Simulation summary

* Fe2PtCo5Ni (Cm): MACE-MPA-0 (machine-learned potential) cell volume V (Z = 2) 213.1 Å³
* ScZrRuAg (P4mm): r²SCAN+D3(BJ) unit cell volume (4 atoms) 72.84 Å³
* K15NaNi8O16 (potassium sodium nickel oxide) (P4/mmm): r²SCAN+U unit cell volume 1546 Å³, number of formula units Z 2, volume per atom 19.33 Å³
* LaCuSi (lanthanum copper silicide) (P63/mmc): r2SCAN meta-GGA unit-cell volume (Z = 2) 129.1 Å³
* W2Nb2GeSi7 (P4mm): HSEsol unit cell volume 166.7 Å³, number of formula units Z 1
* YInN2 (P4/mmm): rSCAN cell volume V 54.90 Å³, number of formula units Z 1, volume per atom 13.73 Å³
* potassium metaarsenite (Pbcm): r2SCAN meta-GGA unit cell volume (16 atoms) 288.2 Å³
* Ca2Sn3O8 (calcium tin oxide) (C2/m): r2SCAN meta-GGA volume of the conventional unit cell (26 atoms) 360.1 Å³
* intermetallic NiAgIn4 (P4/mmm): SevenNet-0 (machine-learned potential) volume of the unit cell 135.1 Å³, number of formula units Z 1
* CsOs2P2 (cesium osmium phosphide) (I4/mmm): r2SCAN meta-GGA unit cell volume 227.9 Å³, number of atoms in the cell 10
* Hg3STe2 (C2): MACE-MPA-0 (machine-learned potential) volume of the conventional unit cell 387.0 Å³, number of formula units Z 2, volume per atom 32.25 Å³
* AuCu3-type YbPd3: r2SCAN meta-GGA (remark: doubtful) unit cell volume 67.81 Å³, number of atoms in the cell 4
* intermetallic BaMg5Cd2 (Immm): DFT (PBEsol) unit-cell volume 423.8 Å³, number of atoms in the cell 16
* LaB12Ge (P4/mmm): DFT (PBEsol) unit cell volume (Z = 1) 140.9 Å³, volume per atom 10.06 Å³
* Rb6O2ClI (P4/mmm): MACE-MPA-0 (machine-learned potential) volume of the conventional unit cell 343.9 Å³, number of formula units Z 1, volume per atom 34.39 Å³
* Ga2Si4O11 (P-1): HSE06+D3 unit cell volume 232.3 Å³, number of formula units Z 1, volume per atom 13.67 Å³
* tetragonal barium dicarbide: MS2 conventional cell volume (Z = 2) 137.3 Å³
* nickel monoboride (Cmcm): PET-MAD-S 1.6 (machine-learned potential) conventional cell volume 63.06 Å³, number of formula units Z 4, volume per atom 7.882 Å³
* orthorhombic strontium dihydride: SCAN cell volume (Z = 4) 174.5 Å³
* Ge2ZrTiO6 (P4/mmm): SevenNet-0 (machine-learned potential) cell volume (10 atoms) 130.6 Å³
* ZnSnN2 (P3m1): PBE+D3 unit-cell volume 56.48 Å³, number of formula units Z 1
* Y2AgNiO5 (P21/c): r²SCAN+U unit cell volume 506.2 Å³, number of formula units Z 4
* LiCuAg2Cl4 (lithium copper silver chloride) (Amm2): DFT-LDA unit-cell volume 336.1 Å³, number of atoms in the cell 16, volume per atom 21.01 Å³
* ScNiGe (scandium nickel germanide) (P-62m): r²SCAN+rVV10 unit cell volume 137.4 Å³, number of atoms in the cell 9, volume per atom 15.26 Å³
* In2SbP (P-4m2): DFT (PBE) cell volume 126.1 Å³, number of formula units Z 1
* SrAl2Ge2 (strontium aluminum germanide) (P-3m1): r2SCAN meta-GGA unit cell volume 115.5 Å³, number of atoms in the cell 5
* dimercury sulfate (P2/c): MS2 unit-cell volume 238.3 Å³, number of atoms in the cell 14, volume per atom 17.02 Å³
* intermetallic Mg3NbAu4 (P4/mmm): DFT (PBEsol) cell volume 137.1 Å³, number of formula units Z 1, volume per atom 17.14 Å³
* V2ReS6 (vanadium rhenium sulfide) (Cm): rVV10 conventional cell volume 315.8 Å³, number of atoms in the cell 18, volume per atom 17.54 Å³
* LaNi2SbN (Cmcm): PET-OMat-S (machine-learned potential) volume of the conventional unit cell 329.4 Å³, number of formula units Z 4, volume per atom 16.47 Å³
* lonsdaleite elemental silicon: r2SCAN meta-GGA volume of the unit cell 80.64 Å³, number of atoms in the cell 4
* Cs2Cu2TiGeO6 (Cm): r²SCAN+rVV10 volume of the unit cell 471.1 Å³, number of atoms in the cell 24, volume per atom 19.63 Å³